{"compound": "TiW2Si6", "space_group": "C222", "method": "r²SCAN", "volume of the conventional unit cell [Å³]": 243.2, "number of formula units Z": 2}
{"compound": "Gd2Pt17", "space_group": "R-3m", "method": "GGA-PBE", "cell volume (hexagonal axes, Z = 3) [Å³]": 1026, "volume per atom [Å³]": 18.00}
{"compound": "ordered Sn0.5Ge0.5Te1.25Se0.75", "space_group": "P1", "method": "PET-MAD-S 1.6 (machine-learned potential)", "cell volume (12 atoms) [Å³]": 407.0, "volume per atom [Å³]": 33.92}
{"compound": "Sr2NaO2I", "space_group": "R-3m", "method": "r²SCAN", "cell volume (hexagonal axes, 18 atoms) [Å³]": 460.4}
{"compound": "cubic perovskite CsCaF3", "space_group": "Pm-3m", "method": "r²SCAN", "cell volume [Å³]": 92.20, "number of atoms in the cell": 5}
{"compound": "pyrochlore neodymium zirconate", "method": "RPBE", "unit cell volume [Å³]": 1276, "number of formula units Z": 8}
{"compound": "BaMg2Bi2", "space_group": "P-3m1", "method": "LAK", "cell volume (5 atoms) [Å³]": 180.8}
{"compound": "ordered Zn0.75Hg0.25Te", "space_group": "R3m", "method": "GGA-PBEsol", "unit cell volume (hexagonal axes, 24 atoms) [Å³]": 707.4, "volume per atom [Å³]": 29.48}
{"compound": "Bi12ZrO20 sillenite", "method": "r²SCAN", "unit cell volume [Å³]": 1082, "number of atoms in the cell": 66, "volume per atom [Å³]": 16.40}
{"compound": "Ca4S3O", "space_group": "Pm-3m", "method": "GGA-PBE", "unit cell volume [Å³]": 170.7, "number of atoms in the cell": 8}
{"compound": "Mo2SeS3", "space_group": "P3m1", "method": "LDA", "unit cell volume [Å³]": 104.9, "number of formula units Z": 1}
{"compound": "PbZn4S5", "space_group": "R3m", "method": "GGA-PBEsol", "conventional cell volume (hexagonal axes, Z = 3) [Å³]": 644.4}
{"compound": "IrCu", "space_group": "P4/mmm", "method": "GGA-PBEsol", "unit cell volume [Å³]": 25.71, "number of atoms in the cell": 2, "volume per atom [Å³]": 12.86}
{"compound": "ordered Mg0.6Zn0.2Hg0.2S0.2Te0.8", "space_group": "Cm", "method": "GGA-PBEsol", "volume of the conventional unit cell [Å³]": 1213, "number of atoms in the cell": 40}
{"compound": "BaRu2B2", "space_group": "I4/mmm", "method": "r²SCAN", "unit-cell volume [Å³]": 180.8, "number of formula units Z": 2, "volume per atom [Å³]": 18.08}
{"compound": "Zr6CrSb2", "space_group": "P-62m", "method": "r²SCAN", "volume of the conventional unit cell (9 atoms) [Å³]": 193.9, "volume per atom [Å³]": 21.54}
{"compound": "gamma-germanium(IV) nitride", "method": "r²SCANh", "conventional cell volume [Å³]": 548.2, "number of formula units Z": 8, "volume per atom [Å³]": 9.790}
{"compound": "Na3LiTl4Br8", "space_group": "R-3m", "method": "r²SCAN+rVV10", "volume of the unit cell (hexagonal axes) [Å³]": 1425, "number of atoms in the cell": 48, "volume per atom [Å³]": 29.69}
{"compound": "ordered Mg0.5Cd0.5S0.5Te0.25Se0.25", "space_group": "Pm", "method": "GGA-PBEsol", "unit cell volume [Å³]": 214.3, "number of atoms in the cell": 8, "volume per atom [Å³]": 26.78}
{"compound": "Sr2Mg6Zn3", "space_group": "P-62m", "method": "r²SCAN", "cell volume V (Z = 1) [Å³]": 282.9, "volume per atom [Å³]": 25.72}
{"compound": "Rb4SiO4", "space_group": "P-1", "method": "GGA-PBEsol", "cell volume V [Å³]": 356.9, "number of formula units Z": 2}
{"compound": "Cr3B2", "space_group": "P4/mbm", "method": "SevenNet-l3i5 (machine-learned potential)", "unit-cell volume [Å³]": 90.46, "number of formula units Z": 2}
{"compound": "LaAuAs2", "space_group": "P2_1/m", "method": "r²SCAN", "unit-cell volume [Å³]": 182.6, "number of formula units Z": 2, "volume per atom [Å³]": 22.83}
{"compound": "HfNi2Si2", "space_group": "I4/mmm", "method": "r²SCAN", "unit-cell volume [Å³]": 133.1, "number of formula units Z": 2}